[BEEF-vdW] LuInV2O8 in I-4, no. 82: conventional cell volume (24 atoms) = 280.6 Å³